{"formula": "C₆MoNb₂W₃", "sg": "Pmm2", "xc": "HSE06", "energy of formation [eV per atom]": -0.19}
{"formula": "LaAl4", "sg": "I4/mmm", "xc": "r²SCAN", "energy of formation [eV per atom]": -0.38, "experiment": "LaAl4 (β'): formation enthalpy -176 kJ/mol"}
{"formula": "As₂Zn₃", "sg": "P4₂/nmc", "xc": "r²SCAN-L", "energy of formation [eV per atom]": -0.18, "experiment": "formation enthalpy -136 kJ/mol, or -0.282 eV/atom"}
{"formula": "C₄OScZr₄", "sg": "R3m", "xc": "r²SCAN", "energy of formation [eV per atom]": -1.43}